K2WSe4 in Pnma, No. 62 | r2SCAN+rVV10 | M_tot per f.u. 0.00 μB
Fe4Co3 in R-3m, No. 166 | PBEsol | M_tot per f.u. 15.65 μB